Ba6Fe8S15 (I4/m), (101) surface, ending in Fe over 3 S, from the bulk band edges; r²SCAN; surface electron affinity 4.62 eV
SrMgAu4Al2 (#166); r²SCAN; field gradient Vzz (Sr) -0.49 ×10²¹ V/m²; field gradient's asymmetry (Sr) 0.00; quadrupole coupling size (Sr) 3.65 MHz; highest NQR line (Sr) 0.608 MHz; field gradient Vzz (Mg) 0.51 ×10²¹ V/m²; field gradient's asymmetry (Mg) 0.00